DFT results

Calculations on Ta$_2$V (I4/mmm, no. 139) with PET-OMAD-S (machine-learned potential) yield an elastic constant C$_{44}$ of 24.74 GPa, a Poisson's ratio from the Hill-averaged bulk and shear moduli of 0.414, a longitudinal acoustic velocity (polycrystalline average) of 3.898 km/s, a shear sound speed (polycrystalline) of 1.490 km/s and a Debye temperature (elastic) of 199.2 K. Calculations on holes in the valence band of AgAlP$_2$S$_6$ (C2, no. 5) with r2SCAN+SOC yield a thermoelectric power (TEP) at 900 K with doping of 1e+18 per cubic centimetre of 746 μV K⁻¹, a thermoelectric power (TEP) at 900 K with doping of 1e+19 per cubic centimetre of 548 μV K⁻¹, a thermoelectric power (TEP) at 900 K with doping of 1e+20 per cubic centimetre of 352 μV K⁻¹ and a thermoelectric power (TEP) at 900 K with doping of 1e+21 per cubic centimetre of 166 μV K⁻¹. Calculations on melilite-type Y$_2$Be$_2$GeO$_7$ with DFT-r2SCAN yield an ab-plane effective electron mass of 0.51 m0 and an electron effective mass along [001] of 0.68 m0. With r2SCAN+SOC, we obtain for holes in the valence band of Ba$_2$SrWO$_6$ (R$\bar{3}$, no. 148) a maximum PF/τ at room temperature of 27 ×10¹⁰ W/(m K² s), a maximum PF/τ at 600 K of 28 ×10¹⁰ W/(m K² s) and a maximum PF/τ at 900 K of 31 ×10¹⁰ W/(m K² s). Calculations on LiPbNpO$_5$ (C2/c, no. 15) with DFT-r2SCAN yield a shortest Np–O bond length of 1.88 Å, a shortest Li–O bond length of 2.00 Å and a shortest Pb–O bond length of 2.31 Å. With DFT-PBEsol, we obtain for the RhCo$_8$ (100) surface (I4/mmm, no. 139) (11.2 Å thin film) a calculated energy gap of 0.00 eV. Calculations on MnAl$_2$Si (P6$_3$/mmc, no. 194) with DFT-HSE06 yield a lowest q = 0 optical phonon frequency ν$_{opt}$ (minus sign if imaginary) of 162.6 cm-1. With r2SCAN+rVV10 shifted to the HSE06 gap, we obtain for NaMnPaSe$_4$ (Imma, no. 74) a static refractive index n(0) of 2.61, an optical dielectric constant of 6.83, a refractive index at 589 nm of 3.25, a Δn(λ → ∞) of 0.227, a double refraction for 589 nm light of 0.217 and an E$_{onset}$ (direct absorption, α = 1/μm) of 2.05 eV. With DFT-r2SCAN, we obtain for Cu3Nb2O8 (P-1) a stiffness coefficient c$_{11}$ of 245 GPa, a stiffness coefficient c$_{12}$ of 119 GPa, a stiffness coefficient c$_{13}$ of 103 GPa, a stiffness coefficient c$_{22}$ of 245 GPa, a stiffness coefficient c$_{23}$ of 81.2 GPa and a stiffness coefficient c$_{33}$ of 143 GPa. Calculations on Gd2S3-type Y2O3 (Pnma) (at 300 K) with DFT-r2SCAN yield a median v$_g$ (heat carriers, lowest-κ direction) of 1.9 km/s and a median lifetime of heat-carrying phonons along the direction of lowest thermal conductivity of 2.7 ps. Calculations on holes in the valence band of SiO$_2$ (C222$_1$, no. 20) with r2SCAN+SOC yield a maximum PF/τ at room temperature of 13 ×10¹⁰ W/(m K² s), a maximum PF/τ at 600 K of 27 ×10¹⁰ W/(m K² s) and a maximum PF/τ at 900 K of 34 ×10¹⁰ W/(m K² s). With DFT-r2SCAN, we obtain for SrSi$_7$N$_{10}$ (Pc, no. 7) (at a temperature of 300 K) a κ$_{ph}$ of 3.8 W m⁻¹ K⁻¹, a κ$_{lat}$ without phonon-isotope scattering of 3.8 W m⁻¹ K⁻¹, a lattice contribution to the thermal conductivity with 100 nm grains of 3.5 W m⁻¹ K⁻¹, a lattice contribution to the thermal diffusivity of 1.9 mm²/s, a constant-volume heat capacity of 1.98 MJ/(m³ K) and a C$_v$-weighted anharmonic phonon linewidth as % of frequency of 2.2. Calculations on K$_3$NaTc$_2$O$_8$ (C2/m, no. 12) with DFT-r2SCAN yield a main component V$_{zz}$ of the EFG tensor at Na of -0.67 ×10²¹ V/m², a (V$_{xx}$ − V$_{yy}$)/V$_{zz}$ at the Na site of 0.10, an unsigned quadrupole coupling constant (QCC) of Na of 1.69 MHz, a highest nuclear quadrupole resonance frequency of sodium of 0.849 MHz, a main component V$_{zz}$ of the EFG tensor at Tc of 13.4 ×10²¹ V/m² and a (V$_{xx}$ − V$_{yy}$)/V$_{zz}$ at the Tc site of 0.24. Calculations on KBCl$_4$ (P2$_1$/m, no. 11) with r2SCAN+rVV10 yield a stiffness coefficient c$_{11}$ of 27.4 GPa, a stiffness coefficient c$_{12}$ of 5.3 GPa, a stiffness coefficient c$_{13}$ of 13.6 GPa, a stiffness coefficient c$_{22}$ of 18.9 GPa, a stiffness coefficient c$_{23}$ of 4.3 GPa and a stiffness coefficient c$_{33}$ of 25.7 GPa. Calculations on Pb2HgO2Cl2 (C2/m) (-1.2% biaxial strain in the (010) plane) with r2SCAN+rVV10 yield a median of the optical transition energies of 6.661 eV, a strain energy per atom of 1.207 meV/atom and an average in-plane stress (tensile positive) of -0.620 GPa. Calculations on BaCa$_2$MgCu (P4/mmm, no. 123) with DFT-r2SCAN yield a main component V$_{zz}$ of the EFG tensor at Mg of -2.36 ×10²¹ V/m², a (V$_{xx}$ − V$_{yy}$)/V$_{zz}$ at the Mg site of 0.00, an unsigned quadrupole coupling constant (QCC) of Mg of 11.4 MHz and a highest nuclear quadrupole resonance frequency of magnesium of 3.41 MHz. Calculations on neutral Ir$_\text{Ni}$ in MgIr$_4$NiGa$_2$ (P4/mmm, no. 123) (pure-element reservoirs, 32-atom supercell) with MACE-MPA-0 (machine-learned potential) yield a formation enthalpy of 1.03 eV. With DFT-r2SCAN, we obtain for L12 MnNi3 (Pm-3m) (+2% uniaxial strain along [001], other dimensions held) a lowest q = 0 optical phonon frequency ν$_{opt}$ (minus sign if imaginary) of 204.1 cm-1. Calculations on the (0001) surface of ScSiSe3 (P-31m) with r2SCAN+rVV10 yield a surface energy γ of 0.14 J/m^2. Calculations on In$_3$GaAs$_2$Sb$_2$ (C2/m, no. 12) with DFT-PBEsol yield a shortest interatomic distance d$_{min}$ of 2.728 Å. Calculations on Nd$_\text{Ba}$ in Ba$_6$SnNb$_4$O$_{18}$ (R$\bar{3}$m, no. 166) (6c (0, 0, 0.09)) with r2SCAN with HSE06 band edges (remark: further charges may be stable) yield a zero-phonon transition energy for hole capture by the q = 0 defect of 3.98 eV, a reorganisation energy λ for hole capture by a centre of charge 0 of 0.88 eV, a mean energy of the phonons coupled to hole capture by a centre of charge 0 of 79 meV, a lower bound on the electron–phonon coupling strength (Huang–Rhys S) for hole capture at defect charge 0 of 11.2, a classical NMP hole-capture barrier (initial charge state 0) of 2.73 eV and a vertical emission energy for radiative hole capture by the 0 state of 3.10 eV. With DFT-r2SCAN, we obtain for TiNi$_{14}$Zn (P4/mmm, no. 123) an unsigned quadrupole coupling constant (QCC) of Zn of 0.600 MHz and a highest nuclear quadrupole resonance frequency of zinc of 0.180 MHz. With r2SCAN+U, we obtain for Gd2Cu(SO4)2(TeO3)2 (P-1) a number of electrons in occupied 5s states per Te atom of 1.4, a Te 5s-band center vs. VBM (occupied states) of -7.93 eV, a number of electrons in occupied 5p states per Te atom of 1.9, a Te 5p-band center vs. VBM (occupied states) of -4.04 eV, a number of electrons in occupied 3p states per S atom of 1.2 and a S 3p-band center vs. VBM (occupied states) of -6.59 eV. With DD-RSH-CAM with spin-orbit coupling, we obtain for VTcTe (F$\bar{4}$3m, no. 216) a calculated energy gap of 0.53 eV. With r2SCAN with HSE06 band edges, we obtain for S$_\text{N}$ in MgCN$_2$ (P6$_3$/mmc, no. 194) (in the growth regime where the defect forms most readily) a defect formation energy at mid-gap of 4.53 eV. With DFT-HSE06, we obtain for C$_4$H$_4$O$_5$N (P$\bar{1}$, no. 2) a calculated energy gap of 4.08 eV. Calculations on Nb$_2$Ru$_5$SnB$_2$ (P4/mbm, no. 127) with DFT-r2SCAN yield a ρλ along the worst axis of 80.1 ×10⁻¹⁶ Ω m². With r2SCAN+rVV10, we obtain for Sc$_2$SnTe (I4$_1$/amd, no. 141) a Bader partial charge averaged over Sc sites of 1.53 e, a Bader partial charge averaged over Sn sites of -1.69 e and a Bader partial charge averaged over Te sites of -1.38 e. Calculations on Dy$_4$CrGa$_{12}$ (Im$\bar{3}$m, no. 229) with DFT-r2SCAN yield a DOS at the Fermi level of 0.31 per eV per atom. With r2SCAN+rVV10 shifted to the HSE06 gap, we obtain for K3RbCl4 (Pm-3m) an E$_{onset}$ (direct absorption, α = 10/μm) of 7.23 eV, a direct contribution to the absorption coefficient at 589 nm of 0.00 per μm and an ideal solar cell efficiency η (thickness L = 0.5 μm, direct absorption) of 0.0 %. With DFT-r2SCAN, we obtain for La$_2$TaIr$_4$Ge$_3$ (P$\bar{4}$m2, no. 115) a V/N of 19.1 Å^3/atom. Calculations on TiCoP (Pnma) with DFT-r2SCAN yield a Bader partial charge averaged over Ti sites of 1.45 e, a Bader partial charge averaged over Co sites of -0.21 e and a Bader partial charge averaged over P sites of -1.24 e.